First-principles data

the Ru-Rh compound RuRh in P-3m1, No. 164 was studied in r2SCAN meta-GGA, where its lightness (L*) equals 88, its a* value equals -1, its CIELAB b* (+ yellow, − blue) equals -1 and its chroma (C*<sub>ab</sub>) equals 1.
Sc<sub>4</sub>GeC<sub>2</sub>Bi in P-6m2, No. 187 was studied in r2SCAN meta-GGA, where its lightness (L*) equals 77, its a* value equals 1, its CIELAB b* (+ yellow, − blue) equals 5 and its chroma (C*<sub>ab</sub>) equals 5.
the La-Pd-Zn compound La<sub>2</sub>Pd<sub>3</sub>Zn<sub>5</sub> in Ibam, No. 72 was studied in r2SCAN meta-GGA, where its lightness (L*) equals 83, its a* value equals -1, its CIELAB b* (+ yellow, − blue) equals 9 and its chroma (C*<sub>ab</sub>) equals 9.